Simulation summary

| compound | space group | system | theory | remark | result | experimental value |
|---|---|---|---|---|---|---|
| TiN(001) on Si-ended Mo3Si(110) (A15 structure) | - | - | r2SCAN+rVV10 | - | work of separation 1.66 J/m²; work of adhesion (at most twice the metal's surface energy) 1.66 J/m²; contact angle 94 degrees; spacing 2.05 Å | - |
| CdHg3S6Zn2 | #156 | - | Stillinger-Weber (force field) | - | lowest optical phonon at the zone centre (negative if imaginary) 30.28 cm⁻¹ | - |
| InLaMg2Sn | #107 | - | DFT (r2SCAN) | - | states at Fermi level with spin-orbit coupling 0.61 per eV per atom | - |
| Mg2Pt3Sc2 | #166 | - | DFT (r2SCAN) | - | formation energy -1.08 eV per atom | - |
| Dy2CuGe4O12 | P-1 | - | r2SCAN+U | - | mean Bader charge (Dy) 2.27 e; mean Bader charge (Cu) 1.29 e; mean Bader charge (Ge) 2.49 e; mean Bader charge (O) -1.32 e | - |
| AgGaS4Sn | #82 | - | DFT-PBEsol | - | elastic constant C13 30.49 GPa; elastic constant C33 51.61 GPa; elastic constant C44 25.93 GPa; Poisson's ratio (Hill average) 0.282; longitudinal speed of sound in a polycrystal 3.622 km/s; transverse speed of sound in a polycrystal 1.995 km/s | - |
| ScPtP | P-6m2 | - | DFT (r2SCAN) | - | interband ε2 (3 eV) 13; interband ε2 (5 eV) 6.7 | - |
| Pt3Rh | #139 | - | r2SCAN + SOC | - | magnetic anisotropy constant 4.44 MJ/m³; magnetic anisotropy energy 1.7 meV per magnetic atom; magnetic anisotropy field 31 T; magnetic hardness parameter 6.49; bound on the energy product 26 kJ/m³; spin magnetisation 0.36 T | - |
| YPt3(100) deposited on AgIn5Se8(001) | - | - | r2SCAN+rVV10 | - | shortest distance across 2.41 Å; interface dipole -1.50 eV | - |
| MgNiIn4 | I4/mcm | - | DFT (r2SCAN) | - | colour CIELAB (L*) 88; colour CIELAB (a*) 0.00; colour CIELAB (b*) -1; colour CIELAB (C*) 1 | - |
| Ga2P4Sr3 | #58 | - | r2SCAN+rVV10 | - | magnetic moment 0.00 μB per atom | - |
| Heusler GaNi2Ti (331) surface | - | NM calculation | DFT (r2SCAN) | - | surface energy 2.07 J/m² | - |
| CoMn3Ti4 | #123 | - | DFT (r2SCAN) | - | states at the Fermi level per eV per atom of its element (Ti 3d) 0.44; states at the Fermi level per eV per atom of its element (Mn 3d) 0.81; states at the Fermi level per eV per atom of its element (Co 3d) 0.17 | - |
| Th2Zn17-type Co17Y2 | - | - | DFT (r2SCAN) | - | magnetic moment 1.51 μB per atom | saturation moment per atom 1.42 μB (Th2Zn17 type) |
| Nb2Te3 | #12 | T = 600 K | r2SCAN+rVV10 | metallic, and in good metals electrons carry most of the heat; the lattice part leaves out scattering by electrons, so may be too high | lattice thermal conductivity within one 100 nm grain (a) 0.80 W/(m K); lattice thermal conductivity within one 100 nm grain (b) 1.4 W/(m K); lattice thermal conductivity within one 100 nm grain (c) 1.2 W/(m K) | - |
| CoCuGaLa2 | #11 | - | DFT (r2SCAN) | - | largest spin moment within a sphere 1.53 μB | - |
| Co3Fe5 | #65 | - | DFT (r2SCAN) | metallic, and in good metals electrons carry most of the heat | bulk over shear modulus 1.67; longitudinal sound speed 6.63 km/s; transverse sound speed 3.83 km/s; mean sound speed 4.25 km/s; Debye temperature 562 K; minimum lattice thermal conductivity 1.6 W/(m K) | - |
| Au2Ca2PSb | #156 | under 4 GPa | MS1 | - | volume 22.0 Å³ per atom | - |
| NiRuSn2Ta2 | #122 | - | DFT (r2SCAN) | - | electron effective mass 0.75 electron masses | - |
| Al in place of Si at the interface of Mo(110) on 4H-SiC(0001) | - | 1.22×10¹⁴ per cm² | DFT (r2SCAN) | the reference site may not be converged; a lone dopant may differ; an idealized interface; this method failed its lab check on Si and Ge | segregation energy (from the interior of 4H-SiC) -1.01 eV | - |
| O6PaRa2Sr | #12 | - | DFT (r2SCAN) | - | mean Bader basin volume (Ra) 28.3 Å³; mean Bader basin volume (Sr) 16.1 Å³; mean Bader basin volume (Pa) 15.1 Å³; mean Bader basin volume (O) 16.1 Å³ | - |
| Cu3S2TaTe2 | #35 | uniaxially strained by -1.5% along [010] | DFT (r2SCAN) | - | energy relative to the unstrained cell 1.051 meV/atom; uniaxial stress, positive in tension -0.953 GPa | - |
| ScRhIn4Ga | P4/mmm | - | DFT (r2SCAN) | - | width of hyperbolic range 0.00 eV; mean interband ε2 from 800 to 2500 nm 30 | - |
| P2PtS6 | #5 | O_S defect, on the 4c site with fractional coordinates (0.24, -0.0, 0.76) | r2SCAN+rVV10 with HSE06 band edges | - | transition level above valence band (0/-1) 1.49 eV; transition level below conduction band (0/-1) 0.42 eV | - |
| Ag2CdSSnTe3 (010) surface | #8 | CdSnTeS termination above Ag, from the bulk band edges | hybrid DFT (HSE06) | - | surface ionization energy 5.34 eV | - |
| InLa7 | #225 | - | DFT-PBEsol | - | formation energy -0.14 eV per atom | - |
| B3H15NY | #36 | hole-type charge carriers | r2SCAN + SOC | - | highest power factor over relaxation time (300 K) 12 ×10¹⁰ W/(m K² s); highest power factor over relaxation time (900 K) 27 ×10¹⁰ W/(m K² s) | - |
| In2LaPt9 | #166 | - | DFT (r2SCAN) | - | theoretical band gap with spin-orbit coupling 0.00 eV | - |
| Pbca PdSe2(001) on Fd-3m CoCr2O4(100) | - | - | r2SCAN+rVV10 | - | shortest distance across 2.64 Å; interface dipole -0.50 eV | - |
| Cr8FeMn3O16 | #8 | - | r2SCAN+U | - | nearest neighbours (Cr–O) 1.99 Å; nearest neighbours (Fe–O) 2.01 Å; nearest neighbours (Mn–O) 2.03 Å | - |
| O12P3TaV | #161 | - | r2SCAN+U | - | hole mass (in the ab plane) 6.0 m_e; hole mass (along c) 4.7 m_e | - |
| OTl | #166 | - | DFT (r2SCAN) | - | density 11.01 g/cm³; energy above competing phases 39 meV/atom; cohesive energy 3.17 eV/atom | - |